Simulation summary

When Ni2In2O7 in Fd-3m (temperature: 900, bands: hse06, carriers: electrons, doping: 19) is calculated with AMSET without the carriers' screening of phonons (r²SCAN's bands fitted to HSE06's, with spin-orbit coupling), the Seebeck coefficient calculated with AMSET at 900 K and an electron concentration of 10¹⁹ cm⁻³ is -689 μV/K, the AMSET power factor at 900 K and optimal electron doping is 14.2 μW/(cm K²), the peak n-type thermoelectric power factor S²σ at 900 K along the most favorable axis, from AMSET is 14.2 μW/(cm K²), the best-to-worst-axis S²σ ratio at 900 K from AMSET, at the electron concentration that maximizes the best-axis S²σ is 1.0 and the peak n-type ZT at 900 K with an assumed lattice thermal conductivity is 0.99.